First-principles data

| compound | space group | case | functional | remark | result |
|---|---|---|---|---|---|
| Ge₃Si₁₃ | P1 | hole transport | r²SCAN with spin–orbit coupling | The undoped crystal's own electrons and holes change the coefficient by 10 μV/K or more up to 10¹⁹ per cm³ at 900 K, and the second set's often at heavier doping and lower temperature too. Those values hang on the gap, and on giving electrons and holes the same relaxation time. r2SCAN usually makes a gap too narrow. HSE06 gives these bands a gap of 1.07 eV | Seebeck coefficient at 900 K (doping 1e+18 per cm³) 180 μV/K; Seebeck coefficient at 900 K (doping 1e+19 per cm³) 425 μV/K; Seebeck coefficient at 900 K (doping 1e+20 per cm³) 252 μV/K; Seebeck coefficient at 900 K (doping 1e+21 per cm³) 82 μV/K |
| CdK₆Br₈ | Fm3̄m | - | r²SCAN with spin–orbit coupling | - | valence spin splitting 0.00 meV; valence spin splitting coefficient α 0.00 eV Å; conduction spin splitting 0.00 meV; conduction spin splitting coefficient α 0.00 eV Å |
| RbVH₂P₂O₆ | Cmc2₁ | - | r²SCAN+U shifted to the HSE06 gap | - | refractive index at 589 nm (along a) 1.71; refractive index at 589 nm (along b) 1.68; refractive index at 589 nm (along c) 1.62 |
| Ba2Ni3Al9 | C2/c | - | r2SCAN meta-GGA | - | states at the Fermi level per eV per atom of its element (Ba 5d) 0.46; states at the Fermi level per eV per atom of its element (Ni 3d) 0.20; states at the Fermi level per eV per atom of its element (Al 3p) 0.18 |
| MnBa₃Sb₂O₉(001) slab | C2/c | top layer half a layer of Mn, then O, from the bulk band edges | r²SCAN+U | - | surface ionization energy 3.8 eV |
| AgAsSe₂(112̄0) slab | R3̄m | top layer AgAsSe₂, then AgAsSe₂, from the bulk band edges | r2SCAN meta-GGA | - | surface electron affinity 4.6 eV |
| MnAlO3 | P-1 | - | r²SCAN with spin–orbit coupling | - | orbital moments (spins along [−0.81 1 −0.47], Mn) -0.022 μB |
| Mo₂Ti | Fmmm | - | r2SCAN meta-GGA | - | density 8.387 g/cm³; mean distance to the nearest neighbour 2.688 Å; lattice constant a 3.150 Å; lattice constant b 4.559 Å; lattice constant c 13.22 Å; mean distance from the Ti site to its 8 nearest neighbours 2.750 Å |
| Mg2GeO4 | Fd-3m | Al on Mg's site | r²SCAN with HSE06 band edges | further charges may be stable | unpaired electrons (charge +1) 0.00; unpaired electrons (charge 0) 1 |
| MoAlO₄ | Cmmm | - | r²SCAN+U | - | energy above hull 23 meV/atom; density 5.17 g/cm³ |
| NaAg8Al4 | I4/mmm | - | r2SCAN meta-GGA | - | shear modulus 34 GPa; Young's modulus 90 GPa |
| Sr₆ScAlB₆O₁₈ | R3̄ | hole transport | r²SCAN with spin–orbit coupling | The holes are so heavy that they may hop rather than move in bands, which the calculation assumes | Seebeck coefficient at 300 K (doping 1e+18 per cm³) 792 μV/K; Seebeck coefficient at 300 K (doping 1e+19 per cm³) 594 μV/K; Seebeck coefficient at 300 K (doping 1e+20 per cm³) 395 μV/K; Seebeck coefficient at 300 K (doping 1e+21 per cm³) 196 μV/K |
| Nb₃CuO₈ | P2₁/c | - | HSE06+D3 | - | formation energy -2.4 eV per atom |
| Pb₂IBrF₂ | P4mm | - | HSE06 hybrid DFT | - | calculated least direct gap 3.00 eV; calculated band gap with spin-orbit coupling 2.57 eV; calculated least direct gap with spin-orbit coupling 2.60 eV |
| AgNdSrS₃ | C2/m | - | HSE06 hybrid DFT | 4f levels left out | calculated least direct gap 1.76 eV |
| Cs2K3NpO6 | C2/m | - | r2SCAN meta-GGA | - | mean Bader charge (Cs) 0.82 e; mean Bader charge (K) 0.84 e; mean Bader charge (Np) 2.85 e; mean Bader charge (O) -1.17 e |
| delafossite-type NbCuN₂ | - | hole transport | HSE06 with spin–orbit coupling | - | highest power factor over relaxation time (with a coefficient of at least 100 microvolt per K, 300 K) 4.1 ×10¹⁰ W/(m K² s) |
| Al₂AgS₃I | Cm | - | r2SCAN meta-GGA | - | static dielectric constant 7 |
| Sn₂Co₂YLaC | Cm | - | r2SCAN meta-GGA | - | mean interband ε2 from 800 to 2500 nm 22 |
| IrRuHfMg | F4̄3m | - | r2SCAN meta-GGA | - | volume 16 Å³ per atom |
| C₁₆H₁₆ClNO₃S | P2₁ | - | HSE06 hybrid DFT | - | calculated least direct gap 4.28 eV; calculated band gap with spin-orbit coupling 4.24 eV |
| NpLuO₄ | R3̄m | - | r2SCAN meta-GGA | - | mean electron effective mass 8.80 electron masses |
| PdIr₄Ta₅ | P4/mmm | - | r2SCAN meta-GGA | - | plasma frequency 6.38 eV; rms Fermi velocity 6.04 ×10⁵ m/s; resistivity times mean free path 7.66 ×10⁻¹⁶ Ω m²; lowest plasma frequency 4.97 eV; highest plasma frequency 6.97 eV; resistivity times mean free path along best axis 6.37 ×10⁻¹⁶ Ω m² |
| Ga₃LaSrO₇ | Cmm2 | F-on-O substitution, Wyckoff 4d, x = 0.15, y = 0, z = 0.81 | r²SCAN with HSE06 band edges | - | unpaired electrons (charge +1) 0.00; unpaired electrons (charge 0) 1; unpaired electrons (charge -1) 0.00 |
| TiHf₃C₂As₂ | P3m1 | - | r2SCAN meta-GGA | - | volume 15 Å³ per atom |
| PbPdCa | P6̄2m | - | r2SCAN meta-GGA | - | resistivity at 300 K (a) 44 μΩ cm; resistivity at 300 K (c) 37 μΩ cm |
| AgCePO | R3̄m | - | r²SCAN+rVV10 | - | volume 18 Å³ per atom |
| AuPt₂Ru | P4/mmm | - | GGA-PBEsol | - | lowest optical phonon at the zone centre (negative if imaginary) 67.38 cm⁻¹; resistivity from phonons at 300 K (in the basal plane) 11.66 μΩ cm; resistivity from phonons at 300 K (along c) 16.63 μΩ cm; electron-phonon coupling constant λ 0.386; electrons' mean free path at 300 K 6.302 nm |
| VNbO₅ | P4/nmm | at 3 GPa | GGA-PBEsol | - | lowest optical phonon at the zone centre (negative if imaginary) -68.38 cm⁻¹ |
| MgZnTe2 | I-42d | at 300 K | r²SCAN+rVV10 | - | median free path (heat carriers) 370 nm; median speed (heat carriers) 2.0 km/s; median lifetime (heat carriers) 170 ps |
| Pt₂IrRh | Pmm2 | - | r2SCAN meta-GGA | - | reflectance (450 nm) 76 %; reflectance (550 nm) 78 %; reflectance (633 nm) 80 %; reflectance (650 nm) 80 % |
| Zn₆HfY₂ | P6/mmm | - | r2SCAN meta-GGA | - | wavelength (dip in reflectance) 420 nm; reflectance (dip in reflectance) 34 % |